First-principles data

formula	space group	system	functional	remark	result
BaAg2SnS4	I222	-	DFT (r2SCAN)	-	high-frequency relative permittivity 6.15
SrInSn	P6_3mc, no. 186	-	PET-OMat-S (machine-learned potential)	-	ΔEf -0.46 eV/atom
P6_3/mmc WSe2 (0001) with a F-43m GaN (111)B overlayer, lattice match 2	-	-	r2SCAN+rVV10	-	shortest film–substrate distance 3.33 Å
ordered Pt3In0.75Ga0.25	P4/mmm, no. 123	-	DFT (r2SCAN)	-	elastic shear modulus 68.8 GPa; E-modulus 187 GPa; Poisson coefficient 0.36; theoretical density 18 g cm⁻³; incompressibility K 224 GPa; universal anisotropy index A^U 0.38
Nb3V3Ru2	C2/m	2 + 2 superlattice	DFT (r2SCAN)	-	mean separation ⟨d⟩ between niobium and its 8 closest neighbors 2.733 Å; mean separation ⟨d⟩ between vanadium and its 8 closest neighbors 2.653 Å
NaLiNbBr6	P-31c, no. 163	-	r2SCAN+rVV10 shifted to the HSE06 gap	-	refractive index in the long-wavelength limit 2.08; high-frequency relative permittivity 4.34; n at 589 nm 1.99; long-wavelength Δn 0.067; optical anisotropy Δn (589 nm) 0.175; photon energy at which the direct absorption coefficient reaches 1 μm⁻¹ 1.44 eV
Pd5Al6	Immm	-	DFT (r2SCAN)	metallic, and in good metals electrons carry most of the heat	Wiedemann–Franz estimate of κe at T = 300 K 54 W m⁻¹ K⁻¹; bulk-to-shear modulus ratio 2.46; longitudinal wave velocity 5.77 km/s; S-wave velocity VS 2.96 km/s; average acoustic velocity 3.32 km/s; θD 401 K; minimum lattice thermal conductivity 1.1 W m⁻¹ K⁻¹
P4_2/mnm SnO2 (110) with a F-43m HoAuSn (110) overlayer, lattice match 2	-	-	r2SCAN+rVV10	-	work of separation W_sep 2.37 J/m2; shortest film–substrate distance 2.20 Å; interface dipole -1.47 eV
AgLiCdSiS4	I-4	-	AK13	-	mean clamped-ion dielectric constant 4.407; zero-frequency electronic refractive index (directional average) 2.099; birefringence Δn (ne − no) -0.058
PdCu4Sb	F-43m, no. 216	-	DFT (r2SCAN)	-	mean atomic volume 13.8 A^3/atom
MoSi2-type Hf2Cu	-	-	DFT (r2SCAN)	-	DOS at the Fermi level 0.47 per eV per atom
AgMg2GaSe4	Pmn2_1, no. 31	-	r2SCAN+rVV10	-	mean atomic volume 25.3 A^3/atom